Within SevenNet-0 (machine-learned potential), B1 TiC is found to have a formation energy from the elements of -0.93 eV atom⁻¹. Experimentally, it has a formation enthalpy of -179.6 kJ/mol (B1, 298 K). Within r²SCAN+rVV10, SI2O6 (C2/c) is found to have a formation energy from the elements of -0.72 eV atom⁻¹. Within r²SCAN+rVV10, TaCsI6 (P-31c) is found to have a formation energy from the elements of -0.78 eV atom⁻¹. ZrHfC2 (R-3m) was studied in SevenNet-0 (machine-learned potential), where its formation energy from the elements equals -0.93 eV atom⁻¹. GaCaSiH (P3m1) was studied in DFT-PBE, where its formation energy from the elements equals -0.38 eV atom⁻¹. Th2CuTe6 (P21/m) was studied in r²SCAN+rVV10, where its formation energy from the elements equals -1.02 eV atom⁻¹. Within DFT (r2SCAN), Sn2Au2TiLi (I-42d) is found to have a formation energy from the elements of -0.43 eV atom⁻¹. Within r²SCAN+rVV10, CuMgYP2 (P3m1) is found to have a formation energy from the elements of -1.06 eV atom⁻¹. TbMnSi2 (Cmcm) was studied in DFT-PBE, where its formation energy from the elements equals -0.63 eV atom⁻¹. GaNaO2 (R-3m) was studied in DFT-PBEsol, where its formation energy from the elements equals -1.89 eV atom⁻¹. Within DFT (r2SCAN), SnCu3 (Pm-3m) is found to have a formation energy from the elements of 0.07 eV atom⁻¹. As measured, SnCu3 (phase not stated) has a formation enthalpy of -8 kcal/mol, or -0.087 eV/atom (298 K). RuIrCu2Zn4 (P4/mmm) was studied in DFT (r2SCAN), where its formation energy from the elements equals -0.12 eV atom⁻¹. cubic perovskite SrSiO3 was studied in DFT (r2SCAN), where its formation energy from the elements equals -2.99 eV atom⁻¹. In experiments on SrSiO3 (hexagonal), the formation enthalpy is -1646 kJ/mol. Rh3Fe (Pm-3m) was studied in DFT (r2SCAN), where its formation energy from the elements equals -0.10 eV atom⁻¹. Within DFT (LDA), InBAsSb (R3m) is found to have a formation energy from the elements of 0.15 eV atom⁻¹. NiBiSe2 (P4/nmm) was studied in DFT (r2SCAN), where its formation energy from the elements equals -0.21 eV atom⁻¹. Within DFT (r2SCAN), Yb2MgF6 (I4/mmm) (no spin) is found to have a formation energy from the elements of -3.83 eV atom⁻¹. Within r²SCAN+rVV10, PdGa2Se4 (I4/m) is found to have a formation energy from the elements of -0.59 eV atom⁻¹. Within DFT-PBE, BeMnSiO4 (I-4) is found to have a formation energy from the elements of -2.34 eV atom⁻¹. AuNaTe (Cmcm) was studied in r²SCAN+rVV10, where its formation energy from the elements equals -0.55 eV atom⁻¹. Within r²SCAN+D4, AuSbTe (C2/c) is found to have a formation energy from the elements of -0.13 eV atom⁻¹. Within r²SCAN+rVV10, Ni3Co5Th8Yb2 (Pmm2) is found to have a formation energy from the elements of -0.21 eV atom⁻¹. ZrGeSi2 (Cmcm) was studied in DFT (r2SCAN), where its formation energy from the elements equals -0.43 eV atom⁻¹. Within DFT (r2SCAN), NiLi2P2 (P4/mbm) is found to have a formation energy from the elements of -0.69 eV atom⁻¹.